Computed values

r2SCAN run on ZrAl3-type Pd3Mg finished: unit cell volume = 242.9 Å³, number of atoms in the cell = 16